First-principles data

Task: estimate the r²SCAN result for CaScZrIr₂ (space group I4̄m2).
Answer: energy above the hull (EAH) 56 meV per atom, cohesive energy 5.99 eV per atom, total DOS at the Fermi energy 0.49 per eV per atom, bare electronic specific heat coefficient γ 5.80 mJ/(mol K²), calculated density 8.48 g/cm3 and E_form (SOC) -0.766 eV per atom

Q: What does r2SCAN+rVV10 give for SrCaY₂Se₄ (space group P2/m)?
A: The energy above the hull (EAH) is 28 meV per atom, the cohesive energy is 5.13 eV per atom, the total DOS at the Fermi energy is 0.37 per eV per atom, the bare electronic specific heat coefficient γ is 7.04 mJ/(mol K²) and the calculated density is 5.06 g/cm3.

Q: What does r²SCAN give for rutile CrO₂ (space group P4₂/mnm)?
A: The energy above the hull (EAH) is 0.0 meV per atom, the cohesive energy is 5.24 eV per atom, the total DOS at the Fermi energy is 0.14 per eV per atom, the bare electronic specific heat coefficient γ is 0.99 mJ/(mol K²) and the calculated density is 4.94 g/cm3.
In the lab, it shows a cohesive energy of 5.16 eV per atom, a Sommerfeld coefficient of 2.499 mJ/(mol K²) (fit including T^3/2 magnon term, specific heat) and a density of 4.8 g/cm³ (powder).

Task: estimate the r2SCAN+rVV10 result for Ba₇SbS₅ (space group Cmcm).
Answer: energy above the hull (EAH) 27 meV per atom, cohesive energy 4.71 eV per atom, total DOS at the Fermi energy 0.18 per eV per atom, bare electronic specific heat coefficient γ 5.7 mJ/(mol K²), calculated density 4.47 g/cm3 and E_form (SOC) -2.116 eV per atom

Task: estimate the r²SCAN result for MnRhPtGa (space group Pmmm).
Answer: energy above the hull (EAH) 59 meV per atom, cohesive energy 4.98 eV per atom, total DOS at the Fermi energy 0.28 per eV per atom, bare electronic specific heat coefficient γ 2.68 mJ/(mol K²), calculated density 12.32 g/cm3 and E_form (SOC) -0.672 eV per atom

Task: estimate the r²SCAN result for Ce₉Ni₂₆P₁₂ (space group P6̄m2).
Answer: energy above the hull (EAH) 40 meV per atom, cohesive energy 5.03 eV per atom, total DOS at the Fermi energy 0.83 per eV per atom, bare electronic specific heat coefficient γ 92.1 mJ/(mol K²) and calculated density 7.82 g/cm3

Q: What does r²SCAN give for SrRu₄Ge₆ (space group I4̄2m)?
A: The energy above the hull (EAH) is 106 meV per atom, the cohesive energy is 4.88 eV per atom, the total DOS at the Fermi energy is 0.30 per eV per atom, the bare electronic specific heat coefficient γ is 7.7 mJ/(mol K²) and the calculated density is 7.85 g/cm3.

Q: What does r²SCAN give for ZnInGa4 (space group C2/m)?
A: The energy above the hull (EAH) is 95 meV per atom, the cohesive energy is 2.45 eV per atom, the total DOS at the Fermi energy is 0.36 per eV per atom, the bare electronic specific heat coefficient γ is 5.10 mJ/(mol K²) and the calculated density is 6.56 g/cm3.

Q: What does r²SCAN give for ScIn (space group Cmcm)?
A: The energy above the hull (EAH) is 119 meV per atom, the cohesive energy is 3.65 eV per atom, the total DOS at the Fermi energy is 0.67 per eV per atom, the bare electronic specific heat coefficient γ is 3.14 mJ/(mol K²) and the calculated density is 5.72 g/cm3.

Q: What does r²SCAN give for Mg₃ZrPt₄ (space group Pmma)?
A: The energy above the hull (EAH) is 7 meV per atom, the cohesive energy is 5.17 eV per atom, the total DOS at the Fermi energy is 0.26 per eV per atom, the bare electronic specific heat coefficient γ is 4.88 mJ/(mol K²), the calculated density is 11.96 g/cm3 and the E_form (SOC) is -0.948 eV per atom.

Task: estimate the r²SCAN result for Sr₃Pd₇Zn₂ (space group R3̄m).
Answer: energy above the hull (EAH) 0.0 meV per atom, cohesive energy 3.76 eV per atom, total DOS at the Fermi energy 0.37 per eV per atom, bare electronic specific heat coefficient γ 10.4 mJ/(mol K²) and calculated density 8.17 g/cm3

Q: What does r²SCAN give for La2ScNi3Ge4 (space group P-4m2)?
A: The energy above the hull (EAH) is 87 meV per atom, the cohesive energy is 4.88 eV per atom, the total DOS at the Fermi energy is 0.50 per eV per atom, the bare electronic specific heat coefficient γ is 11.8 mJ/(mol K²) and the calculated density is 7.04 g/cm3.

Task: estimate the r²SCAN result for ScCoSi₃ (space group I4mm).
Answer: energy above the hull (EAH) 85 meV per atom, cohesive energy 5.06 eV per atom, total DOS at the Fermi energy 0.29 per eV per atom, bare electronic specific heat coefficient γ 3.45 mJ/(mol K²) and calculated density 4.31 g/cm3

Task: estimate the r²SCAN result for LaNiPdSnSb (space group P4/nmm).
Answer: energy above the hull (EAH) 21 meV per atom, cohesive energy 4.53 eV per atom, total DOS at the Fermi energy 0.42 per eV per atom, bare electronic specific heat coefficient γ 4.95 mJ/(mol K²), calculated density 8.43 g/cm3 and E_form (SOC) -0.829 eV per atom

Task: estimate the r²SCAN result for Sr₂Ga₂Al₃ (space group C2/m).
Answer: energy above the hull (EAH) 89 meV per atom, cohesive energy 3.19 eV per atom, total DOS at the Fermi energy 0.40 per eV per atom, bare electronic specific heat coefficient γ 6.65 mJ/(mol K²) and calculated density 3.72 g/cm3

Q: What does r²SCAN give for Nb₂MoCo (space group P4/mmm)?
A: The energy above the hull (EAH) is 29 meV per atom, the cohesive energy is 5.91 eV per atom, the total DOS at the Fermi energy is 0.58 per eV per atom, the bare electronic specific heat coefficient γ is 5.48 mJ/(mol K²) and the calculated density is 9.01 g/cm3.

Task: estimate the r²SCAN result for Sc₃ZrS₄ (space group P2/c).
Answer: energy above the hull (EAH) 82 meV per atom, cohesive energy 5.67 eV per atom, total DOS at the Fermi energy 0.51 per eV per atom, bare electronic specific heat coefficient γ 9.60 mJ/(mol K²) and calculated density 4.15 g/cm3

Task: estimate the r²SCAN result for Pt₉CuSn₂ (space group P4/mmm).
Answer: energy above the hull (EAH) 24 meV per atom, cohesive energy 5.41 eV per atom, total DOS at the Fermi energy 0.78 per eV per atom, bare electronic specific heat coefficient γ 22.0 mJ/(mol K²), calculated density 18.15 g/cm3 and E_form (SOC) -0.254 eV per atom

Q: What does r²SCAN give for SrFeAl₄ (space group Pmma)?
A: The energy above the hull (EAH) is 50 meV per atom, the cohesive energy is 3.70 eV per atom, the total DOS at the Fermi energy is 0.31 per eV per atom, the bare electronic specific heat coefficient γ is 4.32 mJ/(mol K²) and the calculated density is 3.59 g/cm3.

Task: estimate the r²SCAN result for BiF₄ (space group I4₁/amd).
Answer: energy above the hull (EAH) 64 meV per atom, cohesive energy 3.31 eV per atom, total DOS at the Fermi energy 0.12 per eV per atom, bare electronic specific heat coefficient γ 1.35 mJ/(mol K²), calculated density 6.64 g/cm3 and E_form (SOC) -2.028 eV per atom

Q: What does r²SCAN give for LaPdAuGa₂ (space group P4/nmm)?
A: The energy above the hull (EAH) is 0.0 meV per atom, the cohesive energy is 4.25 eV per atom, the total DOS at the Fermi energy is 0.52 per eV per atom, the bare electronic specific heat coefficient γ is 6.10 mJ/(mol K²), the calculated density is 9.55 g/cm3 and the E_form (SOC) is -0.839 eV per atom.

Q: What does r²SCAN give for CaLa₆Co₂ (space group Immm)?
A: The energy above the hull (EAH) is 69 meV per atom, the cohesive energy is 3.88 eV per atom, the total DOS at the Fermi energy is 0.91 per eV per atom, the bare electronic specific heat coefficient γ is 19.26 mJ/(mol K²) and the calculated density is 5.83 g/cm3.

Task: estimate the r²SCAN result for La₃Cu₂Au (space group P3̄m1).
Answer: energy above the hull (EAH) 63 meV per atom, cohesive energy 4.18 eV per atom, total DOS at the Fermi energy 0.73 per eV per atom, bare electronic specific heat coefficient γ 10.38 mJ/(mol K²), calculated density 8.09 g/cm3 and E_form (SOC) -0.360 eV per atom

Task: estimate the r²SCAN result for YPtZn (space group Cmcm).
Answer: energy above the hull (EAH) 25 meV per atom, cohesive energy 4.77 eV per atom, total DOS at the Fermi energy 0.46 per eV per atom, bare electronic specific heat coefficient γ 3.27 mJ/(mol K²), calculated density 9.98 g/cm3 and E_form (SOC) -0.999 eV per atom

Task: estimate the r2SCAN+rVV10 result for InNp₂Cl₈ (space group C2/m).
Answer: energy above the hull (EAH) 94 meV per atom, cohesive energy 4.20 eV per atom, total DOS at the Fermi energy 0.59 per eV per atom, bare electronic specific heat coefficient γ 15.2 mJ/(mol K²), calculated density 5.23 g/cm3 and E_form (SOC) -2.083 eV per atom

Task: estimate the r2SCAN+rVV10 result for KNiUSe3 (space group Cmcm).
Answer: energy above the hull (EAH) 0.0 meV per atom, cohesive energy 4.59 eV per atom, total DOS at the Fermi energy 0.34 per eV per atom, bare electronic specific heat coefficient γ 4.86 mJ/(mol K²), calculated density 6.26 g/cm3 and E_form (SOC) -1.269 eV per atom

Q: What does r²SCAN give for La2Ga2Sn (space group P4/mbm)?
A: The energy above the hull (EAH) is 99 meV per atom, the cohesive energy is 4.12 eV per atom, the total DOS at the Fermi energy is 0.39 per eV per atom, the bare electronic specific heat coefficient γ is 4.60 mJ/(mol K²), the calculated density is 6.74 g/cm3 and the E_form (SOC) is -0.761 eV per atom.

Task: estimate the r²SCAN result for Mo₂AlSi (space group P4mm).
Answer: energy above the hull (EAH) 98 meV per atom, cohesive energy 5.17 eV per atom, total DOS at the Fermi energy 0.35 per eV per atom, bare electronic specific heat coefficient γ 3.32 mJ/(mol K²) and calculated density 7.09 g/cm3

Task: estimate the r²SCAN result for Ag₃BSe₄ (space group Pmn2₁).
Answer: energy above the hull (EAH) 86 meV per atom, cohesive energy 3.18 eV per atom, total DOS at the Fermi energy 0.72 per eV per atom, bare electronic specific heat coefficient γ 13.60 mJ/(mol K²) and calculated density 6.09 g/cm3

Q: What does r²SCAN give for LaIn (space group Cmcm)?
A: The energy above the hull (EAH) is 26 meV per atom, the cohesive energy is 3.80 eV per atom, the total DOS at the Fermi energy is 0.42 per eV per atom, the bare electronic specific heat coefficient γ is 1.98 mJ/(mol K²) and the calculated density is 6.99 g/cm3.

Q: What does r²SCAN give for Y₄Pd₂In₅ (space group P2/m)?
A: The energy above the hull (EAH) is 67 meV per atom, the cohesive energy is 4.05 eV per atom, the total DOS at the Fermi energy is 0.57 per eV per atom, the bare electronic specific heat coefficient γ is 14.9 mJ/(mol K²) and the calculated density is 7.08 g/cm3.

Q: What does r2SCAN+rVV10 give for HgBiAs (space group R3m)?
A: The energy above the hull (EAH) is 104 meV per atom, the cohesive energy is 2.04 eV per atom, the total DOS at the Fermi energy is 0.17 per eV per atom, the bare electronic specific heat coefficient γ is 1.20 mJ/(mol K²), the calculated density is 9.11 g/cm3 and the E_form (SOC) is 0.123 eV per atom.